{"formula": "orthorhombic magnesium yttrium oxide MgY2O4", "sg": "Cmcm", "xc": "RS-DDH", "calculated smallest direct gap [eV]": 5.915}
{"formula": "rhombohedral yttrium indium telluride Y3InTe6", "sg": "R3m", "xc": "rev-vdW-DF2", "calculated band gap [eV]": 0.23}
{"formula": "cubic Nb-Mn-Ru-Ir compound NbMnRuIr", "sg": "F-43m", "xc": "DFT-r2SCAN", "unscreened plasma energy of free electrons [eV]": 3.22, "lowest plasmon [eV]": 14.05, "sunlight absorbed by an opaque piece [%]": 43, "daylight through a 10 nm film [%]": 11, "mean interband ε2 from 800 to 2500 nm": 35}
{"formula": "monoclinic Sr-Mg-In compound Sr2MgIn3", "sg": "Cm", "xc": "DFT (LDA)", "density of states within about 0.2 eV of the Fermi level [states/eV per atom]": 0.435}
{"formula": "tetragonal Ti-Fe-Co compound Ti2FeCo", "sg": "P4/mmm", "xc": "DFT-r2SCAN", "interband ε2 (3 eV)": 24, "interband ε2 (5 eV)": 10}
{"formula": "rhombohedral gallium sulfide GaS", "sg": "R-3m", "xc": "r2SCAN+rVV10", "electron effective mass [m_e]": 0.52}
{"formula": "monoclinic erbium tantalum oxide ErTaO4", "sg": "C2/c", "xc": "DFT-r2SCAN", "highest polar longitudinal frequency [cm-1]": 835}
{"formula": "hexagonal Ti3SiN2", "sg": "P63/mmc", "xc": "DFT-r2SCAN", "interband ε2 (3 eV)": 8.9, "interband ε2 (5 eV)": 8.0}